First-principles data

Q: What does HSE06+D3 give for TlAlSe2 [I-4m2, No. 119]?
A: The computed smallest direct gap is 2.45 eV and the volumetric mass density is 6.49 g/cm3.